CNTi2 (space group P-3m1, No. 164), P-3m1 order with 100% unlike pairs by DFT (r2SCAN) -> volume 9.9 Å³ per atom
AsGa2In2P2Sb (space group P2, No. 3), -1% biaxial strain in the (100) plane by DFT (r2SCAN) -> lattice constant a 5.934 Å, lattice constant b 5.872 Å, lattice constant c 5.831 Å, density 5.130 g/cm³, mean distance to the nearest neighbour 2.484 Å, shortest distance from In to its first shell of neighbours 2.564 Å